compound  symmetry  functional  remark  total magnetic moment [μB/formula unit]
tetragonal ZnRbSb  P4/nmm, No. 129  r²SCAN+rVV10  -  0.00
orthorhombic MgP₂  Pna2₁, No. 33  HSEsol  -  0.00
cubic Ru₂Gd  Fd3̄m, No. 227  LDA  -  6.77
monoclinic Mn₈Co₂PtFe  Pm, No. 6  r²SCAN  another spin order may be lower  37.20
orthorhombic sodium metaperiodate (NaIO₄)  P2₁2₁2, No. 18  r²SCAN  -  0.00
Fe2Co  P-1  r²SCAN  -  7.25
orthorhombic HfCrO₅  P2₁2₁2, No. 18  r²SCAN+rVV10  -  0.00
rhombohedral FeMnBiSrO₆  R3, No. 146  r²SCAN+U  -  8.0
Ra(PF6)2  C2  r²SCAN+rVV10  -  0.00
Ga4ZrO8  R-3m  r²SCAN  -  0.00
CsCuMgTe2  I-4m2  r²SCAN+rVV10  -  0.00
hexagonal GaMg₂Li₃  P6₃/mmc, No. 194  PBE  -  0.00
Ti3IrCu2  Cmmm  r²SCAN  -  0.00
tetragonal PrLi₅O₄  I4̄, No. 82  r²SCAN  4f moments left out  0.00
monoclinic VZr₂Se₆  C2/m, No. 12  HSE06+D3(BJ)  doubtful: the cells may be in different spin or electronic states, so their differences needn't come from the stated change; another spin order may be lower  1.01
NiMnTe  F-43m  r²SCAN  -  5.00